According to r2SCAN+rVV10, monoclinic C$_5$H$_4$BrClCuN in P2$_1$/c has an occupation n_2p per C atom of 2.4, an occupied C 2p band center relative to the valence band maximum of -6.36 eV, an occupation n_4p per Br atom of 5.6, an occupied Br 4p band center relative to the valence band maximum of -3.67 eV, an occupation n_3p per Cl atom of 5.0 and an occupied Cl 3p band center relative to the valence band maximum of -4.96 eV.